SrV2F6 in P-31m was studied in r2SCAN+U, where its E_hull equals 28 meV per atom and its ρ equals 3.78 g/cc.
Tl2HgMnBr6 in P-1 was studied in r2SCAN+U+rVV10, where its E_hull equals 50 meV per atom, its ρ equals 6.20 g/cc and its E_form (SOC) equals -0.852 eV atom⁻¹.
NSe2Cl3 in P21/c was studied in r2SCAN+rVV10, where its E_hull equals 266 meV per atom, its cohesive energy (E_coh) equals 2.43 eV atom⁻¹ and its ρ equals 3.12 g/cc.
Within DFT-r2SCAN, SrLa2O4 in Fd-3m is found to have an E_hull of 72 meV per atom, a cohesive energy (E_coh) of 6.41 eV atom⁻¹ and a ρ of 5.19 g/cc.
C14H28CoN2O12 in P-1 was studied in r2SCAN+U+rVV10, where its E_hull equals 95 meV per atom and its ρ equals 1.62 g/cc.
Within r2SCAN+rVV10, CsHfCl14 in P1 is found to have an E_hull of 77 meV per atom, a cohesive energy (E_coh) of 2.67 eV atom⁻¹, a ρ of 2.77 g/cc and an E_form (SOC) of -1.057 eV atom⁻¹.
AgPtTeO6 in C2/c was studied in DFT-r2SCAN, where its E_hull equals 0.0 meV per atom, its cohesive energy (E_coh) equals 3.80 eV atom⁻¹, its ρ equals 7.73 g/cc and its E_form (SOC) equals -0.705 eV atom⁻¹.
AcScF6 in R-3 was studied in DFT-r2SCAN, where its E_hull equals 115 meV per atom, its cohesive energy (E_coh) equals 5.90 eV atom⁻¹, its ρ equals 3.90 g/cc and its E_form (SOC) equals -4.299 eV atom⁻¹.
TiBrCl in Pmn21 was studied in r2SCAN+U+rVV10, where its E_hull equals 4 meV per atom and its ρ equals 3.57 g/cc.
K5PtO2Te in P4/mmm was studied in r2SCAN+rVV10, where its E_hull equals 0.0 meV per atom, its cohesive energy (E_coh) equals 3.29 eV atom⁻¹, its ρ equals 3.52 g/cc and its E_form (SOC) equals -1.181 eV atom⁻¹.
Within r2SCAN+rVV10, Rb2PaPu2S6 in C2/m is found to have an E_hull of 26 meV per atom, a cohesive energy (E_coh) of 5.06 eV atom⁻¹, a ρ of 5.32 g/cc and an E_form (SOC) of -1.935 eV atom⁻¹.
SrSi(PO4)2 in C2/m was studied in DFT-r2SCAN, where its E_hull equals 0.0 meV per atom, its cohesive energy (E_coh) equals 5.81 eV atom⁻¹ and its ρ equals 3.62 g/cc.